Computed values

| compound | functional | remark | log₁₀(compensating charge density/cm⁻³) |
|---|---|---|---|
| Si, doped with 10^17.5 cm⁻³ Ga, grown at 720 °C | VASP (PBEsol with hybrid band edges) | an upper limit | 12 |